Calculated properties

Formula & Space group & Case & measured & Theory & Result \\
\hline
Ga2AlNAs2 & I-4m2 & - & - & PET-OMat-S (machine-learned potential) & lowest zone-centre optic mode frequency (negative when imaginary) 76.52 cm-1 \\
chalcopyrite cadmium silicon phosphide & - & at 2 GPa & CdSiP2 (chalcopyrite, I-42d) at ambient pressure: thermal conductivity = 13.6 W/(m K) (single crystal) & r2SCAN & lowest zone-centre optic mode frequency (negative when imaginary) 67.80 cm-1; orientation-averaged phonon thermal conductivity at room temperature 13.71 W m-1 K-1; phonon thermal conductivity perpendicular to the c-axis at room temperature 14.13 W m-1 K-1; c-axis lattice thermal conductivity at room temperature 12.86 W m-1 K-1; direction-averaged lattice contribution to the thermal conductivity at room temperature with every element isotopically pure 14.16 W m-1 K-1 \\
GaGeO3 & P-31m, no. 162 & - & - & PBEsol & lowest zone-centre optic mode frequency (negative when imaginary) 136.8 cm-1; mean electronic dielectric constant ε_∞ 4.101; n_∞ (orientational average) 2.025; optical birefringence (extraordinary minus ordinary) 0.100 \\
Cs5CuSb2 (cesium copper antimonide) & R-3m, no. 166 & - & - & r2SCAN & lowest zone-centre optic mode frequency (negative when imaginary) 29.83 cm-1 \\